Q: What does DFT (r2SCAN) give for trigonal Co5Pd (space group P-3m1, #164)?
A: The cell volume (6 atoms) is 69.72 Å³.

Task: estimate the DFT (r2SCAN) result for hexagonal Ba2GaSi3 (space group P6/mmm, #191).
Answer: cell volume 309.7 Å³ and number of formula units Z 2

Task: estimate the rev-vdW-DF2 result for rhombohedral titanium diselenide (space group R-3m, #166).
Answer: cell volume (hexagonal axes) 212.7 Å³ and number of atoms in the cell 9

Task: estimate the DFT (r2SCAN) result for Zr2S (space group Pnnm).
Answer: cell volume (Z = 12) 672.1 Å³ and volume per atom 18.67 Å³

Task: estimate the DFT (r2SCAN) result for tetragonal Y2TaIr4Ge3 (space group P-4m2, #115).
Answer: cell volume 181.4 Å³ and number of formula units Z 1

Task: estimate the HSE12 result for tetragonal V2NbSi2 (space group P4/mbm, #127).
Answer: cell volume (Z = 2) 137.0 Å³ and volume per atom 13.70 Å³

Q: What does rev-vdW-DF2 give for WAsI (space group P-6m2)?
A: The cell volume is 128.7 Å³, the number of formula units Z is 2 and the volume per atom is 21.44 Å³.

Task: estimate the DFT-PBE result for cubic Ba3SiS (space group Pm-3m, #221).
Answer: cell volume (5 atoms) 213.3 Å³

Q: What does r2SCAN+rVV10 give for monoclinic Sb3S4 (space group C2/m, #12)?
A: The cell volume is 3543 Å³ and the number of formula units Z is 20.

Q: What does PBE+D3(BJ) give for trigonal NbSnS4 (space group P-3m1, #164)?
A: The cell volume (Z = 1) is 122.3 Å³.

Task: estimate the r2SCAN+rVV10 result for triclinic AgHg4O4F (space group P-1, #2).
Answer: cell volume 311.4 Å³ and number of formula units Z 2

Q: What does DFT-PBE give for Zr2V3N5 (space group R-3m)?
A: The cell volume (hexagonal axes, 30 atoms) is 302.7 Å³ and the volume per atom is 10.09 Å³.

Q: What does PET-OMAD-S (machine-learned potential) give for orthorhombic KNa2P (space group Pmmn, #59)?
A: The cell volume is 221.2 Å³ and the number of formula units Z is 2.

Q: What does DFT-PBEsol give for LiMnPO (space group Pmma)?
A: The cell volume (Z = 2) is 100.5 Å³.

Q: What does hybrid DFT (HSE06) give for orthorhombic AlCrV2O6 (space group Ibca, #73)?
A: The cell volume (80 atoms) is 784.0 Å³.

Task: estimate the EAM (force field) result for orthorhombic Ag2AuCu5 (space group Amm2, #38).
Answer: cell volume (16 atoms) 226.5 Å³

Task: estimate the DFT-PBEsol result for Cd2SSe (space group P3m1).
Answer: cell volume 317.9 Å³ and number of atoms in the cell 12

Task: estimate the optPBE-vdW result for L12 PtNi3 (space group Pm-3m).
Answer: cell volume 49.39 Å³ and number of atoms in the cell 4

Task: estimate the DFT (r2SCAN) result for WMoRu6 (space group P-6m2).
Answer: cell volume (8 atoms) 112.1 Å³ and volume per atom 14.01 Å³

Task: estimate the PET-MAD-S 1.6+D3(BJ) (machine-learned potential) result for orthorhombic CsLaCdSe3 (space group Cmcm, #63).
Answer: cell volume (Z = 4) 799.6 Å³ and volume per atom 33.32 Å³

Q: What does DFT-PBEsol give for delta-tungsten mononitride?
A: The cell volume is 20.16 Å³ and the number of formula units Z is 1.

Q: What does DFT (r2SCAN) give for orthorhombic AgAl (space group Cmmm, #65)?
A: The cell volume is 66.96 Å³ and the number of formula units Z is 2.

Task: estimate the PET-MAD-S 1.6 (machine-learned potential) result for rhombohedral Cu2PF (space group R-3m, #166).
Answer: cell volume (hexagonal axes) 149.1 Å³ and number of atoms in the cell 12

Q: What does r2SCAN+rVV10+SOC give for Pb4SeS2Te (space group C2/m)?
A: The cell volume is 456.7 Å³ and the number of atoms in the cell is 16.

Task: estimate the DFT (r2SCAN) result for BeZn4S5 (space group I-4m2).
Answer: cell volume (Z = 2) 369.7 Å³

Q: What does PET-OMat-S (machine-learned potential) give for monoclinic Al7GaN4P4 (space group Pm, #6)?
A: The cell volume is 243.9 Å³, the number of formula units Z is 1 and the volume per atom is 15.24 Å³.

Q: What does DFT (r2SCAN) give for monoclinic Mg2SnSe4 (space group P2/m, #10)?
A: The cell volume is 1153 Å³ and the number of formula units Z is 7.

Task: estimate the SevenNet-l3i5 (machine-learned potential) result for monoclinic WRuNi2Si5 (space group C2, #5) (remark: doubtful: it relaxed to a cell whose proportions differ from the given one's by over 8%).
Answer: cell volume 257.9 Å³ and number of formula units Z 2

Task: estimate the DFT-PBEsol result for monoclinic Nb3WNi4Ge4 (space group Pm, #6).
Answer: cell volume (Z = 1) 165.0 Å³

Q: What does DFT (LDA) give for tetragonal CoNi3 (space group I4/mmm, #139)?
A: The cell volume (8 atoms) is 80.24 Å³ and the volume per atom is 10.03 Å³.

Q: What does DFT (r2SCAN) give for tetragonal BaMgPF (space group P4/nmm, #129)?
A: The cell volume is 177.6 Å³ and the number of atoms in the cell is 8.

Task: estimate the revTPSS result for trigonal Ni2SSe (space group P3m1, #156).
Answer: cell volume 67.56 Å³, number of formula units Z 1 and volume per atom 16.89 Å³